First-principles data

Calculations on corundum-type Mg4O9Ta2 with r2SCAN yield a volume of the conventional unit cell (30 atoms) of 323.1 Å³.